DFT-r2SCAN gives In<sub>3</sub>Rh<sub>2</sub>NiSc<sub>3</sub> (P-62m) a shortest Ni–In distance of 2.59 Å, a shortest Rh–In distance of 2.80 Å and a shortest Sc–Rh distance of 2.84 Å. r2SCAN+rVV10 predicts that P63/mmc C(0001) on Fm-3m ErSb(100) has a work of separation of 0.31 J/m², a minimum atom–atom distance between film and substrate of 3.94 Å and a contact potential across the interface of 0.28 eV. r2SCAN with HSE06 band edges gives Sn vacancy in Au3SnP7 (P21/m) (in the growth that favours it most) (remark: further charges may be stable) a formation energy for E<sub>F</sub> in the middle of the band gap of 2.78 eV. PET-MAD-S 1.6 (machine-learned potential) gives Sn<sub>2</sub>Ge<sub>3</sub>S<sub>2</sub>Te<sub>3</sub> (Cm) (ε_[100] = +0.5%, uniaxial) a V/N of 27.4 Å³ per atom.